tetragonal TlInSe2 (No. 140) by r2SCAN+rVV10 => hole mass in the heaviest direction 1.64 mₑ, holes' distance to the next band at their edge 0.98 eV, electrons' least distance to the next band, among the states near their edge 1.43 eV, holes' least distance to the next band, among the states near their edge 0.93 eV, limited density-of-states mass of the electrons 0.43 mₑ